Crystal & Functional & Share of the lattice thermal conductivity that is tunnelling between modes at 300 K by the Boltzmann equation in HSE06 [%] & Ratio of the best direction's lattice thermal conductivity to the worst's at 300 K by the Boltzmann equation in HSE06 & Lattice thermal conductivity in HSE06 at 300 K in the worst direction [W/(m K)] & Mean width of the phonons, as a share of their frequency, at 300 K by the Boltzmann equation in HSE06 [%] & Mean lattice thermal conductivity at 300 K by the Boltzmann equation in HSE06 [W/(m K)] & experimental value \\
\hline
β-Si3N4 & Boltzmann equation in the hybrid HSE06 & 0.10 & 2.36 & 138.0 & 0.17 & 200.22 & thermal conductivity 29 W/(m K) (ceramic, hot-pressed sintered body) \\